With r²SCAN, we obtain for MgGeAs2 (I-42d) a magnetization M of 0.00 μB/atom.

With r²SCAN, we obtain for CaCuMg14O16 (P4/mmm) a magnetization M of 0.03 μB/atom.

Calculations on Zr8Mn (I4/mmm) with r²SCAN yield a magnetization M of 0.40 μB/atom.

Calculations on MnIrPtGa (I-4m2) with r²SCAN yield a magnetization M of 0.00 μB/atom.

With r²SCAN, we obtain for Sc4NiZn (F-43m) a magnetization M of 0.17 μB/atom.

With r²SCAN, we obtain for LaBiMg6O9 (P2_1/m) a magnetization M of 0.00 μB/atom.

Calculations on Cr5B3 (I4/mcm) with optB86b-vdW yield a magnetization M of 0.00 μB/atom.

Calculations on Sc7Pd3H8 (P4/mmm) with r²SCAN yield a magnetization M of 0.00 μB/atom.

With r²SCAN, we obtain for Pt2CrAl (I4/mmm) a magnetization M of 0.00 μB/atom.

With GGA-PBEsol, we obtain for La2NiSnO6 (P4/mmm) (P = 1.5 GPa) a magnetization M of 0.05 μB/atom.

With r²SCAN, we obtain for Ba3CuGa3 (C2/m) a magnetization M of 0.00 μB/atom.

Calculations on KMgPuCl6 (P-31c) with r2SCAN+U yield a magnetization M of 0.56 μB/atom.

With rVV10, we obtain for rubidium iron molybdate (P-3m1) (remark: in its own antiferromagnetic order) a magnetization M of 0.00 μB/atom.

With r²SCAN, we obtain for VNi6Ge6 (P6/mmm) (in the HfNi6Ge6 lattice) a magnetization M of 0.19 μB/atom.

Calculations on UBrCl4 (P-1) with r2SCAN+rVV10 yield a magnetization M of 0.00 μB/atom.

With r²SCAN, we obtain for VCr2B6 (P6/mmm) a magnetization M of 0.00 μB/atom.